Calculated properties

| formula | space group | theory | remark | result |
|---|---|---|---|---|
| FeCl$_{2}$·2H$_{2}$O | Immm, #71 | r2SCAN+U+rVV10 | - | unit cell volume (Z = 2) 212.6 Å³; volume per atom 11.81 Å³ |
| Ir4AgB3 | Pmmm | r2SCAN | - | unit cell volume (Z = 2) 191.2 Å³; volume per atom 11.95 Å³ |
| W-Mo compound WMo$_{2}$ | Cmmm, #65 | PET-OMAD-S (machine-learned potential) | - | unit cell volume 185.4 Å³; number of atoms in the cell 12 |
| AlB7N8 | Pmm2 | GFN1-xTB (tight binding) | doubtful: it relaxed to a cell whose proportions differ from the given one's by over 8% | unit cell volume 172.3 Å³; number of formula units Z 1; volume per atom 10.77 Å³ |
| La$_{2}$ZnGe (lanthanum zinc germanide) | Fm-3m, #225 | AM05 | - | unit cell volume 403.6 Å³; number of atoms in the cell 16 |
| Mn-Zn-Al compound Mn$_{2}$ZnAl | P4/mmm, #123 | r2SCAN | - | unit cell volume (Z = 1) 55.40 Å³ |
| Ba$_{8}$Lu$_{3}$HfTa$_{4}$O$_{24}$ | Pm-3m, #221 | r2SCAN | - | unit cell volume 583.2 Å³; number of atoms in the cell 40 |
| Tl3Lu2CuCd3Zn3Mn2S13 | Cm | r2SCAN | - | unit cell volume (54 atoms) 1234 Å³ |
| h-ScN | P6$_{3}$/mmc, #194 | PBEsol | - | unit cell volume (Z = 2) 52.79 Å³ |
| MgBiSbO$_{6}$ | P4$_{2}$nm, #102 | r2SCAN+D3(BJ) | - | unit cell volume 213.2 Å³; number of formula units Z 2 |
| Bi2O2Se | I4/mmm | HSE06 | - | unit cell volume 183.9 Å³; number of atoms in the cell 10 |
| TaTiC$_{2}$ (tantalum titanium carbide) | Pmmn, #59 | MACE-MPA-0 (machine-learned potential) | - | unit cell volume (Z = 2) 85.31 Å³ |
| S$_{4}$N$_{2}$ | P4$_{2}$nm, #102 | r2SCAN+rVV10 | - | unit cell volume (24 atoms) 464.4 Å³; volume per atom 19.35 Å³ |
| Rh-Co compound Rh$_{4}$Co$_{5}$ | I4/mmm, #139 | r2SCAN | - | unit cell volume (18 atoms) 225.8 Å³ |
| InSH | P-6m2, #187 | r2SCAN | - | unit cell volume 43.54 Å³; number of formula units Z 1 |
| Ta-V-Co compound Ta$_{5}$VCo$_{10}$ | Immm, #71 | PET-OMat-S (machine-learned potential) | - | unit cell volume (Z = 2) 413.2 Å³; volume per atom 12.91 Å³ |